Computed values

1. tilasite (CaMgAsO4F), N substituting for O, 8f position, fractional coordinates 0.11, 0.22, 0.62, synthesis conditions most favouring the defect: r²SCAN with HSE06 band edges defect formation enthalpy with the Fermi energy at midgap 3.34 eV